Simulation summary

ordered Hf0.75Zr0.25O2 [P-1], Hf vacancy (V(Hf)), crystallographic site 2i, (x, y, z) = (0.22, 0.21, 0.48)
functional: r²SCAN with HSE06 band edges
remark: further charges may be stable
number of unpaired spins in charge state +1: 1
number of unpaired spins in charge state 0: 0.00
number of unpaired spins in charge state -3: 1
number of unpaired spins in charge state -4: 0.00

Sr3B2S6 [C2/c], Be on B's site
functional: r²SCAN with HSE06 band edges
number of unpaired spins in charge state +1: 0.00
number of unpaired spins in charge state 0: 1
number of unpaired spins in charge state -1: 0.00

GaBi25O39 [P1], N at the O position (N(O)), Wyckoff position 1a (0.32, 0.53, 0.42)
functional: r²SCAN with HSE06 band edges
number of unpaired spins in charge state +1: 0.00
number of unpaired spins in charge state 0: 1
number of unpaired spins in charge state -1: 0.00

BiPO4 [P21/m], interstitial O
functional: r²SCAN with HSE06 band edges
remark: further charges may be stable
number of unpaired spins in charge state +1: 1
number of unpaired spins in charge state 0: 0.00
number of unpaired spins in charge state -2: 0.00

CaF2 [Fm-3m], F vacancy (V(F))
functional: r²SCAN with HSE06 band edges
number of unpaired spins in charge state +1: 0.00
number of unpaired spins in charge state 0: 1
number of unpaired spins in charge state -1: 0.00

ScLu3O6 [R-3], Cl at the O position (Cl(O)), 18f site, fractional coordinates 0.03, 0.21, 0.4
functional: r²SCAN with HSE06 band edges
number of unpaired spins in charge state +1: 0.00
number of unpaired spins in charge state 0: 1
number of unpaired spins in charge state -1: 0.00

Cs5BiMo4O16 [C2/c], interstitial H
functional: r²SCAN with HSE06 band edges
number of unpaired spins in charge state +1: 0.00
number of unpaired spins in charge state 0: 1
number of unpaired spins in charge state -1: 0.00

ScBiO4 [Cmmm], Mg at the Sc position (Mg(Sc))
functional: r²SCAN with HSE06 band edges
remark: further charges may be stable
number of unpaired spins in charge state 0: 1
number of unpaired spins in charge state -1: 0.00

chalcopyrite Ga0.5Al0.5N, Ga vacancy (V(Ga))
functional: r²SCAN with HSE06 band edges
number of unpaired spins in charge state -2: 1
number of unpaired spins in charge state -3: 0.00

Ag3K3As2 [R-3m], Ge at the As position (Ge(As))
functional: r²SCAN+rVV10 with HSE06 band edges
number of unpaired spins in charge state +1: 2
number of unpaired spins in charge state 0: 1
number of unpaired spins in charge state -1: 0.00

Mg2GeO4 [Imma], Li at the Mg position (Li(Mg)), reduced coordinates (0, 0.25, 0.64), position 4e
functional: r²SCAN with HSE06 band edges
remark: further charges may be stable
number of unpaired spins in charge state 0: 1
number of unpaired spins in charge state -1: 0.00

CsTa3O12Se2 [P-3m1], Mo at the Ta position (Mo(Ta)), 2d site at (1/3, 2/3, 0.3)
functional: r²SCAN with HSE06 band edges
remark: further charges may be stable
number of unpaired spins in charge state +1: 0.00
number of unpaired spins in charge state -2: 3

ordered CdSe0.75S0.25 [Pmn21], Eu at the Cd position (Eu(Cd)), Wyckoff site 4b, x = 0.24, y = 0.67, z = 0.0
functional: r²SCAN+rVV10 with HSE06 band edges
number of unpaired spins in charge state +1: 6
number of unpaired spins in charge state 0: 7

MgS [R3m], P at the S position (P(S)), Wyckoff position 3a (0, 0, 0.31)
functional: r²SCAN with HSE06 band edges
number of unpaired spins in charge state +3: 0.00
number of unpaired spins in charge state +2: 1
number of unpaired spins in charge state +1: 0.00
number of unpaired spins in charge state 0: 1
number of unpaired spins in charge state -1: 0.00

brannerite-type V2CdO6 [C2/m], Ni at the vanadium position (Ni(V))
functional: r²SCAN with HSE06 band edges
number of unpaired spins in charge state +2: 3
number of unpaired spins in charge state 0: 1
number of unpaired spins in charge state -1: 0.00
number of unpaired spins in charge state -3: 2

ZrSiO4 [I41/amd], interstitial O
functional: r²SCAN with HSE06 band edges
remark: further charges may be stable
number of unpaired spins in charge state +2: 0.00
number of unpaired spins in charge state +1: 1
number of unpaired spins in charge state 0: 0.00
number of unpaired spins in charge state -2: 0.00